Computed values

* As1 Ga1 Se1 Si1 (space group #187): a model fitted to full electron-phonon transport (PBEsol, on bands fitted to HSE06's, with spin-orbit coupling) best power factor with holes, as a mean over directions, by a model fitted to full matrix elements 12 μW/(cm K²)
* chalcopyrite-type BeSiP2: a model fitted to full electron-phonon transport (PBEsol, on bands fitted to HSE06's, with spin-orbit coupling) best power factor with holes, as a mean over directions, by a model fitted to full matrix elements 49 μW/(cm K²)